- HfTa2Pt2S10 (C2/m), at 3 GPa: r2SCAN+D3(BJ) maximum distance from Ta to its first-shell neighbors 2.513 angstrom, (V − V_0)/V_0 -6.300 %